DFT results

CuHg3Te4 in P-43m was studied in PBE, where its magnetic moment equals 0.00 μB per formula unit.
Within PBEsol, CuAlF₆ in R3̄ is found to have a net magnetic moment of 2.0 μB/formula unit.